Computed values

Formula & Space group & Functional & Result & observed \\
\hline
Pb2BiO2(PO4) & Cmc21 & r²SCAN & ρ 7.88 g/cm^3; signed distance to the hull of all other phases (positive above) 11 meV/atom; E_coh 4.62 eV atom⁻¹ & - \\
LaTe & P63/mmc & r²SCAN+rVV10 & ρ 6.42 g/cm^3; signed distance to the hull of all other phases (positive above) 84 meV/atom; E_coh 5.12 eV atom⁻¹; D(E_F) 0.63 per eV per atom & LaTe (cubic, Fm-3m): density = 6.68 g/cm³ (theoretical density) \\
PbSnSe2 & Pmn21 & r²SCAN+rVV10 & ρ 7.18 g/cm^3; signed distance to the hull of all other phases (positive above) 20 meV/atom; E_coh 3.55 eV atom⁻¹ & - \\
Mn2Ni5Pd & I4/mmm & r²SCAN+rVV10 & ρ 9.02 g/cm^3; signed distance to the hull of all other phases (positive above) 48 meV/atom; E_coh 4.68 eV atom⁻¹; D(E_F) 0.45 per eV per atom & - \\
Na2SrSe2 & P-3m1 & r²SCAN+rVV10 & ρ 3.54 g/cm^3; signed distance to the hull of all other phases (positive above) 20 meV/atom; E_coh 3.61 eV atom⁻¹ & - \\
CaAu & P21/m & GGA-PBE & ρ 7.64 g/cm^3; signed distance to the hull of all other phases (positive above) -42 meV/atom; E_coh 3.30 eV atom⁻¹; D(E_F) 0.45 per eV per atom & - \\
SiSbI & P3m1 & rev-vdW-DF2 & ρ 5.295 g/cm^3; mean NN distance 2.816 Å; lattice constant a 4.029 Å; unit-cell edge length c 6.175 Å; avg. NN distance at the Sb site (3 neighbors) 2.643 Å & - \\
NaSbSe2 & C2/c & r²SCAN & ρ 4.59 g/cm^3; signed distance to the hull of all other phases (positive above) -57 meV/atom; E_coh 2.93 eV atom⁻¹ & NaSbSe2 (β, NaCl type, high-temperature modification, Fm-3m): density = 4.68 g/cm³ (directly measured, not X-ray density) \\